{"compound": "TaNbO5", "space_group": "Cm", "method": "r2SCAN+rVV10", "remark": "no self-trapped carrier was found", "stabilization energy due to electron self-trapping [eV]": 0.00}
{"compound": "SrIn2O4", "space_group": "Pnma", "method": "DFT-r2SCAN", "remark": "no self-trapped carrier was found", "stabilization energy due to electron self-trapping [eV]": 0.00, "electron self-trapping energy at a metal or metalloid site [eV]": 0.00}